[AM05] Mo2N (space group R-3m, No. 166): unit cell volume (hexagonal axes) = 106.0 Å³, number of formula units Z = 3